Calculated properties

With r²SCAN, we obtain for lanthanum actinium gallium nitride (LaAc2GaN3) in No. 166 a net magnetic moment of 0.00 μB/formula unit.

With r²SCAN, we obtain for the Pt-Sn compound PtSn4 in No. 68 a net magnetic moment of 0.00 μB/formula unit.

With HSE, we obtain for LiNbO3-type LiOsO3 in R3c a net magnetic moment of 0.00 μB/formula unit.

With r²SCAN, we obtain for the Rh-Be compound Rh2Be in No. 139 a net magnetic moment of 0.00 μB/formula unit.

Calculations on the Ca-Fe-Al compound CaFe2Al3 in No. 123 with HISS (remark: another spin order may be lower) yield a net magnetic moment of 5.37 μB/formula unit.

With GGA-PBEsol, we obtain for Gd2HgPtAl8Ge4 in No. 12 (remark: another spin order may be lower) a net magnetic moment of 13.97 μB/formula unit.

With r²SCAN, we obtain for yttrium cobalt silicide (Y3Co2Si4) in No. 12 a net magnetic moment of 0.00 μB/formula unit.

Calculations on indium gallium selenide (InGaSe) in No. 156 with r²SCAN+rVV10 yield a net magnetic moment of 0.00 μB/formula unit.